DFT results

Na$_{3}$NdEr$_{2}$S$_{6}$ [C2/m, no. 12]
functional: r²SCAN
volume of the conventional unit cell (Z = 2): 549.8 Å³